Calculated properties

Crystal & Symmetry & Theory & E(lowest non-altermagnetic order) − E(lowest altermagnetic order) [meV per magnetic atom] \\
\hline
MnTaO4 & I41md & r2SCAN+U & -61.4 \\